Simulation summary

amorphous SiO2, Mg on Si's site; HSE (remark: this method failed its lab check; a learned potential made the glass; HSE06 spreads holes too much in silica); standard deviation over sites of the transition level above valence band (0/-1) 0.33 eV; standard deviation over sites of the transition level above valence band (-1/-2) 0.36 eV
non-crystalline Zr$_{18.18}$Al$_{18.18}$O$_{63.64}$, Mn substituting for Zr ($\mathrm{Mn_{Zr}}$); HSE (remark: this method failed its lab check; a learned potential made the glass); standard deviation over sites of the transition level above valence band (0/-1) 0.46 eV; standard deviation over sites of the transition level above valence band (-1/-2) 0.25 eV
non-crystalline Zr$_{33.33}$O$_{66.67}$, Pt interstitial ($\mathrm{Pt_{i}}$); HSE (remark: this method failed its lab check; a learned potential made the glass); standard deviation over sites of the transition level above valence band (+3/+2) 0.24 eV; standard deviation over sites of the transition level above valence band (+2/+1) 0.58 eV; standard deviation over sites of the transition level above valence band (+1/0) 0.37 eV; standard deviation over sites of the transition level above valence band (0/-1) 0.23 eV
non-crystalline Ta$_{28.57}$O$_{71.43}$, Ga substituting for Ta ($\mathrm{Ga_{Ta}}$); HSE (remark: this method failed its lab check; a learned potential made the glass; the carrier often lies away from the defect); standard deviation over sites of the transition level above valence band (-2/-3) 0.12 eV; standard deviation over sites of the transition level above valence band (-2/-4) 0.28 eV
non-crystalline Si$_{42.86}$N$_{57.14}$, Se substituting for N ($\mathrm{Se_{N}}$); HSE (remark: this method failed its lab check in oxides; a learned potential made the glass); standard deviation over sites of the transition level above valence band (+2/+1) 0.26 eV; standard deviation over sites of the transition level above valence band (+1/0) 0.75 eV; standard deviation over sites of the transition level above valence band (0/-1) 0.90 eV; standard deviation over sites of the transition level above valence band (+1/-1) 0.68 eV
non-crystalline Si$_{40}$N$_{40}$O$_{20}$, Mn substituting for Si ($\mathrm{Mn_{Si}}$); HSE (remark: this method failed its lab check in oxides; a learned potential made the glass); standard deviation over sites of the transition level above valence band (+1/0) 0.17 eV; standard deviation over sites of the transition level above valence band (0/-1) 0.47 eV; standard deviation over sites of the transition level above valence band (-1/-2) 0.35 eV
non-crystalline Al$_{25}$Hf$_{12.5}$O$_{62.5}$, Ce substituting for Al ($\mathrm{Ce_{Al}}$); HSE (remark: this method failed its lab check; a learned potential made the glass); standard deviation over sites of the transition level above valence band (+1/0) 0.32 eV